Calculated properties

GeSi7 (space group P63mc) by the study of doping limits (r²SCAN, against HSE06's band edges) -> p-type doping limit above the valence-band top -1.35 eV, n-type doping limit below the conduction-band bottom -1.28 eV